Task: estimate the r²SCAN result for monoclinic Th3Mn2Fe5Co2 [C2/m].
Answer: total magnetic moment 0.00 μB/formula unit